DFT results

DFT-PBE run on lutetium iridium germanide (Lu4Ir7Ge6) (space group Im-3m, cubic) finished: magnetic moment per atom = 0.00 Bohr magnetons per atom
LDA+U run on nickel hafnium tin oxide (Ni2HfSnO6) (space group R3, rhombohedral) finished: magnetic moment per atom = 0.40 Bohr magnetons per atom
DFT-HSE06 run on rubidium barium indium arsenide (RbBaInAs2) (space group Ima2, orthorhombic) finished: magnetic moment per atom = 0.00 Bohr magnetons per atom
rev-vdW-DF2 run on Rb2GeS3 (space group C2/m) finished: magnetic moment per atom = 0.00 Bohr magnetons per atom
DFT-r2SCAN run on Sr-Pt-In compound SrPtIn2 (space group Cmcm, orthorhombic) finished: magnetic moment per atom = 0.00 Bohr magnetons per atom
r²SCAN+rVV10 run on lithium zinc oxide (Li6Zn2O5) (space group C2/m, monoclinic) finished: magnetic moment per atom = 0.00 Bohr magnetons per atom
r²SCAN+U run on K2AgFeF6 (space group Fm-3m) finished: magnetic moment per atom = 0.00 Bohr magnetons per atom
r²SCAN+rVV10 run on NaF·3H2O (space group Cm, monoclinic) finished: magnetic moment per atom = 0.00 Bohr magnetons per atom
DFT-PBE run on indium vanadium selenide (In3VSe4) (space group I-43m, cubic) finished: magnetic moment per atom = 0.00 Bohr magnetons per atom
r²SCAN+rVV10 run on lead indium telluride (Pb2InTe3) (space group P-3m1, trigonal) finished: magnetic moment per atom = 0.00 Bohr magnetons per atom
r²SCAN+rVV10 run on sodium copper palladium oxide (NaCuPdO2) (space group Imma, orthorhombic) finished: magnetic moment per atom = 0.00 Bohr magnetons per atom
DFT-r2SCAN run on lithium manganese indium sulfide (LiMnInS3) (space group R3m, rhombohedral) finished: magnetic moment per atom = 0.00 Bohr magnetons per atom
DFT-r2SCAN run on MgZnSi2As4 (space group I-4) finished: magnetic moment per atom = 0.00 Bohr magnetons per atom
DFT-r2SCAN run on uranium(VI) oxide (UO3) (space group Cmmm, orthorhombic) finished: magnetic moment per atom = 0.00 Bohr magnetons per atom
DFT-PBE run on NaPt2BeB (space group Fdd2) finished: magnetic moment per atom = 0.00 Bohr magnetons per atom
DFT-r2SCAN run on Mo5B4C (space group P-4m2) finished: magnetic moment per atom = 0.00 Bohr magnetons per atom
r²SCAN+rVV10 run on potassium hexafluoroarsenate (KAsF6) (space group F-43m, cubic) finished: magnetic moment per atom = 0.00 Bohr magnetons per atom
DFT-PBEsol run on titanium hydride (Ti2H3) (space group P-4m2, tetragonal) finished: magnetic moment per atom = 0.00 Bohr magnetons per atom
DFT-PBE run on K3BP2 (space group P42/mnm, tetragonal) finished: magnetic moment per atom = 0.00 Bohr magnetons per atom
r²SCANh run on SrHgSeS (space group Cm, monoclinic) finished: magnetic moment per atom = 0.00 Bohr magnetons per atom
DFT-r2SCAN run on KBS2O8 (space group P-4, tetragonal) finished: magnetic moment per atom = 0.00 Bohr magnetons per atom
DFT-r2SCAN run on Th-Al compound ThAl3 (space group P63/mmc, hexagonal) finished: magnetic moment per atom = 0.00 Bohr magnetons per atom
DFT-r2SCAN run on sodium platinum hydride (Na2PtH4) (space group I4/mmm, tetragonal) finished: magnetic moment per atom = 0.00 Bohr magnetons per atom
DFT-r2SCAN run on bismuth mercury fluoride (BiHg2F5) (space group P21/m, monoclinic) finished: magnetic moment per atom = 0.00 Bohr magnetons per atom